Computed values

BaCuAg$_2$In in I4mm, tetragonal was studied in r²SCAN, where its conventional cell volume (Z = 2) equals 243.6 Å³ and its volume per atom equals 24.36 Å³.
Within r2SCAN+rVV10, HgGa4As4S in R3m is found to have a unit-cell volume (hexagonal axes) of 691.2 Å³ and a number of atoms in the cell of 30.